{"formula": "Mo", "sg": "Im-3m", "xc": "PBEsol", "unit cell volume (2 atoms) [Å³]": 30.68}
{"formula": "ZnNa2", "sg": "I4/mcm", "xc": "MACE-MPA-0 (machine-learned potential)", "remark": "doubtful: it relaxed to a cell whose proportions differ from the given one's by over 8%", "unit cell volume (Z = 4) [Å³]": 326.0, "volume per atom [Å³]": 27.17}